Computed values

When rhombohedral HgAsP [R3m] is calculated with r2SCAN+rVV10 and r2SCAN, the largest longitudinal e is 0.22 C/m², the largest longitudinal d is 15.6 pC/N, the size of hydrostatic d is 5.9 pC/N, the largest longitudinal g is 133 mV m/N, the largest thickness coupling k2 is 1.7 % and the largest clamped film e31f is 0.17 C/m².